When Pt$_{3}$Pd$_{4}$Mo$_{2}$ (P$\bar{1}$) is calculated with DFT-r2SCAN, the resistivity times mean free path along worst axis is 19.2 ×10⁻¹⁶ Ω m².

We ran DFT-r2SCAN on Ru$_{3}$Y$_{2}$ (Cmce) and found that its resistivity times mean free path along worst axis is 94.6 ×10⁻¹⁶ Ω m².

When Au2PdSn (I-4m2) is calculated with DFT-r2SCAN, the resistivity times mean free path along worst axis is 12.3 ×10⁻¹⁶ Ω m².

When Sc2Ga2Al (P4/mbm) is calculated with DFT-r2SCAN, the resistivity times mean free path along worst axis is 17.2 ×10⁻¹⁶ Ω m².